Simulation summary

According to r2SCAN+rVV10 with HSE06 band edges, interstitial As in wurtzite InAs (P63mc) (in the growth that favours it most) has a formation energy with Fermi level at valence band top (charge +1) of 2.15 eV, a formation energy with Fermi level at valence band top (charge 0) of 2.52 eV and a formation energy with Fermi level at valence band top (charge -1) of 3.40 eV. At the r2SCAN with HSE06 band edges level, manganese at the magnesium position in clinopyroxene calcium magnesium metasilicate (in the growth limit that most favours this defect) shows a formation energy with Fermi level at valence band top (charge +2) of -4.54 eV, a formation energy with Fermi level at valence band top (charge +1) of -2.96 eV, a formation energy with Fermi level at valence band top (charge 0) of -0.03 eV and a formation energy with Fermi level at valence band top (charge -1) of 7.73 eV. At the r2SCAN with HSE06 band edges level, nitrogen at the oxygen position in weberite calcium pyroantimonate (4e site at (0, 0.25, 0.85), most favorable growth conditions for the defect) shows a formation energy with Fermi level at valence band top (charge +2) of 1.17 eV, a formation energy with Fermi level at valence band top (charge 0) of 3.38 eV and a formation energy with Fermi level at valence band top (charge -1) of 5.16 eV. At the r2SCAN with HSE06 band edges level, interstitial Cu in ZrO2 (P42/nmc) (in the growth that favours it most) (remark: further charges may be stable) shows a formation energy with Fermi level at valence band top (charge +3) of -3.66 eV, a formation energy with Fermi level at valence band top (charge +2) of -2.21 eV, a formation energy with Fermi level at valence band top (charge +1) of 0.03 eV, a formation energy with Fermi level at valence band top (charge 0) of 5.43 eV and a formation energy with Fermi level at valence band top (charge -1) of 10.07 eV. At the r2SCAN+rVV10 with HSE06 band edges level, a hydrogen interstitial in Janus SnSeS (P3m1, trigonal) (in the growth limit that most favours this defect) (remark: further charges may be stable) shows a formation energy with Fermi level at valence band top (charge +1) of -0.13 eV.